Computed values

PdW₄S₈ [P6₃mc, hexagonal] by r2SCAN → magnetic moment 0.00 μB per formula unit
HgBeSe₂ [C2/c, monoclinic] by r2SCAN+rVV10 → magnetic moment 0.00 μB per formula unit
Y₅GeSe₄ [I4/m, tetragonal] by r2SCAN → magnetic moment 0.00 μB per formula unit
Nb3CuPb [P4/nmm] by r2SCAN → magnetic moment 0.00 μB per formula unit
Al(AsF₆)F₂ [C2/m, monoclinic] by r2SCAN → magnetic moment 0.00 μB per formula unit
Na₂HgPuO₆ [Pnnm, orthorhombic] by r2SCAN → magnetic moment 2.0 μB per formula unit
Ni₂O(PO₄) [I4₁/amd, tetragonal] by r2SCAN → magnetic moment 0.00 μB per formula unit
ZnNiCo₃O₈ [Cm, monoclinic] by r2SCAN+U → magnetic moment 0.00 μB per formula unit
FeHI [P6₃/mmc, hexagonal] by PBE (remark: not the ground state; doubtful) → magnetic moment 3.05 μB per formula unit
MnMoO4 [P-421m] by r2SCAN+U → magnetic moment 5.00 μB per formula unit
HfWOs [Cmmm, orthorhombic] by PBE → magnetic moment 0.00 μB per formula unit
La2FeAl4Ge2 [I4/mmm] by r2SCAN → magnetic moment 0.54 μB per formula unit
In(NO₂)Cl₂ [Cmcm, orthorhombic] by rev-vdW-DF2 → magnetic moment 0.00 μB per formula unit
ScThS₃ [Cmcm, orthorhombic] by r2SCAN+rVV10 → magnetic moment 0.00 μB per formula unit
CoHfF6 [R-3] by r2SCAN+U → magnetic moment 0.00 μB per formula unit
AgVF₆ [P312, trigonal] by r2SCAN+U → magnetic moment 0.00 μB per formula unit
MnFePd₆ [P4/mmm, tetragonal] by LDA → magnetic moment 8.64 μB per formula unit
Ce₃Be₂Si₄ [C2/m, monoclinic] by r2SCAN → magnetic moment 0.00 μB per formula unit
GdAgS₂ [I4₁md, tetragonal] by PBEsol+SOC (remark: other calculations of this phase find no net moment) → magnetic moment 6.95 μB per formula unit
barium copper tin sulfide [P3₁21, trigonal] by r2SCAN → magnetic moment 0.00 μB per formula unit
Y₃InO₆ [Ia-3, cubic] by r2SCAN0 → magnetic moment 0.00 μB per formula unit
Zr₃TaTc₄C₄ [Pma2, orthorhombic] by PBEsol → magnetic moment 0.00 μB per formula unit
KMn2H7 [Cmmm] by PBEsol (remark: another spin order may be lower) → magnetic moment 5.80 μB per formula unit
Mg₃BeFe₄P₁₆O₄₈ [P2, monoclinic] by r2SCAN+U → magnetic moment 0.00 μB per formula unit